Calculated properties

## Pd5Pt2Au2 (space group P-1)
DFT-r2SCAN results
m(Pt): 0.34 Bohr magnetons
m(Au): 0.04 Bohr magnetons